## 4H-SiC (P63mc), Cl on C's site next to Si on C's site
HSE06 results
remark: shallow levels aren't counted
maximum stable charge: 3 e
lowest stable charge state: -1 e

## hexagonal germanium dioxide, H_i–Y_Ge
HSE06 results
remark: the host may rearrange around Y_Ge–H_i(+2); shallow levels aren't counted
maximum stable charge: 2 e

## CuAu-I ordered InGaAs2 (P-4m2), Be on Ga's site next to a vacancy of In, an ordered alloy
HSE06 results
remark: Be_Ga–v_In(0) can rearrange into a lower defect; the host may rearrange around Be_Ga–v_In(0); Be_Ga–v_In can rearrange into a lower defect; shallow levels aren't counted
maximum stable charge: 0 e

## gallium nitride, Be_i–Li_Ga
HSE06 results
remark: Li_Ga–Be_i can rearrange into a lower defect; shallow levels aren't counted
maximum stable charge: 1 e

## α-quartz silica (P3221), Cu_i–Mg_Si
HSE06 results
remark: Mg_Si–Cu_i can rearrange into a lower defect; shallow levels aren't counted
maximum stable charge: 2 e

## cubic BAs (F-43m), As on B's site next to Be on B's site
HSE06 results
remark: shallow levels aren't counted
maximum stable charge: 1 e
lowest stable charge state: -1 e

## HZO (Pc), Y_Zr–F_O, ordered alloy phase
HSE06 results
remark: shallow levels aren't counted
maximum stable charge: 1 e
lowest stable charge state: -2 e

## aluminum nitride, Ti_Al–S_N
HSE06 results
remark: shallow levels aren't counted
maximum stable charge: 2 e
lowest stable charge state: 0 e

## h-boron nitride (P63/mmc), B_N–B_N
HSE06 results
remark: shallow levels aren't counted
maximum stable charge: 1 e
lowest stable charge state: -2 e

## diamond cubic Si (Fd-3m), interstitial C next to interstitial F
HSE06 results
remark: shallow levels aren't counted
maximum stable charge: 0 e
lowest stable charge state: -1 e

## hafnium silicate (I41/amd), H_i–B_Si
HSE06 results
remark: shallow levels aren't counted
maximum stable charge: 1 e
lowest stable charge state: -2 e

## baddeleyite-type hafnium oxide, V_O–V_O
HSE06 results
remark: shallow levels aren't counted
maximum stable charge: 4 e
lowest stable charge state: -3 e

## alpha-Al2O3 (R-3c), C on Al's site next to Ca on Al's site
HSE06 results
remark: shallow levels aren't counted
maximum stable charge: 3 e

## β-Ga2O3 (C2/m), In on Ga's site next to interstitial O
HSE06 results
remark: the host may rearrange around In_Ga–O_i(+2); shallow levels aren't counted
maximum stable charge: 2 e